DFT results

Task: estimate the r2SCAN result for a Co interstitial defect in monoclinic Sr₃W₂O₉ (C2/c, #15).
Answer: single-atom cobalt binding energy in the host -3.14 eV, V(host + one Co atom) − V(host) 14.5 Å³ and net spin moment change of the simulation cell after inserting one cobalt atom 1.01 μ_B